Simulation summary

| compound | symmetry | functional | E$_f$ [eV/atom] |
|---|---|---|---|
| YbGa2Ge3 | Cmc21 | r2SCAN | -0.36 |